Simulation summary

Task: estimate the HSE result for MgIn2Te4 (Pmn21).
Answer: calculated minimum vertical gap between the valence and conduction bands 1.64 eV